DFT results

Formula	Symmetry	Theory	Long-wave birefringence by independent particles	Long-wave refractive index by independent particles
potassium indium telluride KInTe$_2$	I4/mcm	r2SCAN with independent particles and HSE06's gap, at long wavelengths	0.291	2.63
Cs$_3$NaCuSiAs$_3$	P$\bar{6}$	r2SCAN with independent particles and HSE06's gap, at long wavelengths	0.662	2.74
ordered GeSe$_{0.75}$S$_{0.25}$	P$\bar{1}$	r2SCAN+D4 with independent particles and HSE06's gap, at long wavelengths	0.077	3.39